DFT results

r2SCAN run on Sr2Mg12Ga7 (P-3) finished: principal component of the electric field gradient at the strontium site = -2.52 ×10²¹ V/m², η of the EFG at Sr = 0.00, magnitude of the Sr quadrupole coupling constant = 18.6 MHz, highest-frequency Sr NQR line = 3.09 MHz
r2SCAN+rVV10 run on amorphous Ge50In20Te30 (remark: a learned potential made the glass) finished: mass density (ρ) = 5.75 g cm⁻³
r2SCAN run on beta-gallium oxide, defect pair of substitutional C on the O site and substitutional S on the O site (remark: C_O–S_O(+6) may not be converged; the host may rearrange around C_O–S_O(+6)) finished: binding energy E_b (positive = bound) for C_O•••• + S_O•• ⇌ (C_O–S_O)•••••• = -1.03 eV
r2SCAN run on TaRu (P4/mmm) finished: Raman efficiency (strongest line) = 0 ×10⁻⁹ per cm per sr, Raman scattering efficiency integrated over the whole spectrum = 0 ×10⁻⁹ per cm per sr
r2SCAN run on Y2Pd4ZnGe3 (P-4m2) finished: density of states at the Fermi energy = 0.46 per eV per atom
r2SCAN run on largely disordered NiTa on a-HfO₂ (remark: a learned potential made the glass; this method failed its lab check) finished: EWF = 4.106 eV
r2SCAN+rVV10 run on film of CrB(111) on BeS(100), fit 2 (remark: this method failed a lab check: work of separation) finished: separation work = 1.16 J m⁻²
r2SCAN run on tetragonal GaCu₄Pd₅ (P4/mmm, No. 123) finished: Pd 4d orbital occupancy per atom = 9.4, occupied Pd 4d band center relative to the Fermi level = -2.91 eV, Cu 3d orbital occupancy per atom = 9.8, occupied Cu 3d band center relative to the Fermi level = -2.08 eV, Ga 4s orbital occupancy per atom = 1.0, occupied Ga 4s band center relative to the Fermi level = -7.74 eV
HISS run on tetragonal Cs₂TeCl₄Br₂(100) surface (I4/mmm, No. 139), d_slab = 3.8 Å finished: CBM depth below vacuum = 3.21 eV
HSE06 run on RbMgCrCl6 (P312) (remark: doubtful: two programs disagree under PBEsol) finished: hole effective mass m_h* harmonically averaged over directions = 4.015 mₑ
r2SCAN+rVV10 with HSE06 band edges run on monoclinic AsS₂ (P2₁, No. 4), substitutional N on the S site, on the 2a site, fractional coordinates 0.32, 0.51, 0.98 finished: FWHM at 300 K of the luminescence from electron capture by a centre of charge 0 = 0.37 eV
MS1 run on rhombohedral Be₄NaP₃ (R3̄m, No. 166) finished: volume = 14.4 A^3/atom
r2SCAN run on YSnSi (Cmcm) (remark: metallic, and in good metals electrons carry most of the heat) finished: carrier thermal conductivity LσT at 300 K calculated with PBEsol = 47 W m⁻¹ K⁻¹, bulk-to-shear modulus ratio = 1.57, longitudinal acoustic velocity = 4.91 km s⁻¹, transverse acoustic velocity = 2.88 km s⁻¹, mean sound speed = 3.19 km s⁻¹, Debye temperature (Θ_D) = 333 K, κ_ph,min = 0.73 W m⁻¹ K⁻¹
r2SCAN run on Pd5AuGe (P4/mmm) finished: reflectance at a wavelength of 450 nm = 51 %, reflectance at a wavelength of 550 nm = 55 %, reflectance at a wavelength of 633 nm = 61 %, reflectance at a wavelength of 650 nm = 62 %
r2SCAN run on Sn2GeSTe2 (P3m1) finished: hole effective mass m_h* harmonically averaged over directions = 0.273 mₑ
r2SCAN shifted to the HSE06 gap run on monoclinic PuRbCsO₃ (C2/c, No. 15) finished: n_∞ = 1.81, high-frequency dielectric constant ε_∞ = 3.26, index of refraction at 589 nm = 1.86, long-wavelength Δn = 0.151, birefringence at 589 nm = 0.205, Abbe value = 15